{"compound": "C19H15ClN2O", "space_group": "P-1", "method": "r2SCAN+rVV10", "cell volume V [Å³]": 746.3, "number of atoms in the cell": 76, "volume per atom [Å³]": 9.820}